According to r2SCAN+rVV10, I1 La1 Na2 O6 [R-3] has a volume of the conventional unit cell (hexagonal axes) of 410.4 Å³ and a number of formula units Z of 3.